First-principles data

Ba$_2$TiNbO$_6$ (P4/mmm, #123) was studied in PBEsol+DMFT, where its Sommerfeld coefficient γ equals 9.27 mJ/(mol K²).